First-principles data

Crystal	Space group	Method	Remark	Result
FeCoCd	P6₃/mmc, no. 194	DFT-PBEsol	-	cell volume V (Z = 2) 82.03 Å³
Ni2Cu3	Immm	MACE-MPA-0 (machine-learned potential)	-	volume of the conventional unit cell (10 atoms) 115.2 Å³; volume per atom 11.52 Å³
ZB InP	-	RPBE	-	unit cell volume 217.8 Å³; number of formula units Z 4
GaF3	R-3m	DFT-PBEsol	doubtful: two programs disagree under PBEsol	conventional cell volume (hexagonal axes) 161.9 Å³; number of formula units Z 3
Zr₄SSe₆Te	Cm, no. 8	r2SCAN+D3(BJ)	-	volume of the conventional unit cell 625.0 Å³; number of formula units Z 2; volume per atom 26.04 Å³
Ce₃Cr₂N₆	I4/mmm, no. 139	DFT-r2SCAN	-	unit cell volume (Z = 2) 275.4 Å³
SrScAgTe₃	Cmcm, no. 63	DFT-HSE06	-	unit cell volume (24 atoms) 700.2 Å³
CdHgZn₂Se₃S	Pm, no. 6	Stillinger-Weber (force field)	-	volume of the unit cell 195.2 Å³; number of atoms in the cell 8
Tl₂CO	P3m1, no. 156	DFT-PBE	-	cell volume V (4 atoms) 76.87 Å³
NbMoO₂F₄	C2/m, no. 12	r2SCAN+U	-	volume of the conventional unit cell 519.4 Å³; number of formula units Z 4; volume per atom 16.23 Å³
Nb5Mo4	I4/mmm	DFT-r2SCAN	-	unit-cell volume 303.2 Å³; number of atoms in the cell 18; volume per atom 16.84 Å³
LiMg2	R32	PET-MAD-S 1.6 (machine-learned potential)	-	unit cell volume (hexagonal axes, 18 atoms) 386.8 Å³
rock-salt SnSb	Fm-3m	DFT (LDA)	-	unit cell volume 224.1 Å³; number of formula units Z 4
Pd₆Ge₂Sb	P6̄2m, no. 189	DFT-r2SCAN	-	unit cell volume (Z = 1) 142.9 Å³
CaNi₅	P6/mmm, no. 191	DFT (LDA)	doubtful	conventional cell volume (Z = 1) 75.69 Å³
defect chalcopyrite CdGa2Te4	I-4	DFT-r2SCAN	-	volume of the unit cell 459.3 Å³; number of atoms in the cell 14